At the r2SCAN+rVV10 level, a neutral cadmium vacancy in AgCdCuGeSe4 (I-4) shows a change in total cell magnetization due to one vacancy of 0.00 μ_B.
At the DFT (r2SCAN) level, a neutral oxygen vacancy in O9Sc4Sr3 (R3) shows a change in total cell magnetization due to one vacancy of 0.00 μ_B.